First-principles data

| Compound | Symmetry | Functional | Remark | Result |
|---|---|---|---|---|
| ordered MnS0.75Te0.25 | Cm, no. 8 | HSE12s | not the ground state | largest on-site spin moment 4.654 μ_B |
| La2Sc4Ge3O2 | I4/mmm, no. 139 | r²SCAN | - | volume-specific absorption cross-section σ_abs/V of a small sphere in H₂O (400–700 nm) 14 μm²/μm³; volume-specific absorption cross-section σ_abs/V of a small sphere in H₂O (700–1350 nm) 6.2 μm²/μm³ |